Computed values

ordered TiGe0.5Si1.5 (Pmmn) by r2SCAN => u_rms(Ti) along a at 298 K 0.058 Å, r.m.s. amplitude of vibration of titanium parallel to the b axis at 298 K 0.059 Å, rms thermal displacement of Ti atoms parallel to c at 298 K 0.060 Å, u_rms(Ge) along a at 298 K 0.063 Å, r.m.s. amplitude of vibration of germanium parallel to the b axis at 298 K 0.059 Å, rms thermal displacement of Ge atoms parallel to c at 298 K 0.080 Å